Computed values

When Tl4BiSb3 (space group I4/mmm) is calculated with DFT (LDA), the conventional cell volume (Z = 2) is 453.2 Å³.